ScRhCu2 (space group I4/mmm, #139) was studied in PBEsol+DMFT, where its γ equals 2.792 mJ/(mol K²). Within r²SCAN, trinickel phosphide (Ni3P) (space group P42/n, #86) is found to have a hull distance of 16 meV per atom, a cohesive energy E_c of 4.76 eV per atom, a DOS at the Fermi level of 0.57 per eV per atom, a Sommerfeld parameter γ from the bare DOS at E_F of 5.32 mJ/(mol K²) and a density ρ of 8.06 g/cm³. As measured, Ni3P (I-4) has a Sommerfeld coefficient of 5.76 mJ/(mol K²) (single crystal) and a density of 7.9 g/cm³ (pycnometry).